* TiTe₂ [R-3m]: r2SCAN+rVV10 volume of the conventional unit cell (hexagonal axes) 254.2 Å³, number of formula units Z 3, volume per atom 28.25 Å³
* vacancy-ordered double perovskite Cs₂WCl₆ [Fm-3m]: PET-OMAD-S (machine-learned potential) volume of the conventional unit cell 1036 Å³, number of atoms in the cell 36
* Zn₂AsN₃ [Cmc2₁]: hybrid DFT (HSE06) volume of the conventional unit cell 276.5 Å³, number of atoms in the cell 24
* CaMgSi [Pnma]: DFT (r2SCAN) volume of the conventional unit cell 272.4 Å³, number of formula units Z 4
* CaMgPtSn [Amm2]: DFT (r2SCAN) volume of the conventional unit cell 357.8 Å³, number of atoms in the cell 16
* Cu₂NiTeO₅ [P-1]: r2SCAN+U volume of the conventional unit cell 219.2 Å³, number of formula units Z 2
* HfPd₆In [P4/mmm]: DFT (r2SCAN) volume of the conventional unit cell 127.2 Å³, number of formula units Z 1
* Mn4As2Se [Cmcm]: DFT (r2SCAN) volume of the conventional unit cell 626.1 Å³, number of atoms in the cell 28
* Y₃AlAs₄ [R3m]: WC volume of the conventional unit cell (hexagonal axes) 721.6 Å³, number of formula units Z 3, volume per atom 30.07 Å³
* LiC₂O₂ [C2/m]: DFT (r2SCAN) volume of the conventional unit cell 219.5 Å³, number of atoms in the cell 20
* dhcp Co [P63/mmc]: EAM (force field) volume of the conventional unit cell (4 atoms) 44.93 Å³
* TiO₂ [Pnma]: Buckingham (force field) volume of the conventional unit cell (12 atoms) 205.3 Å³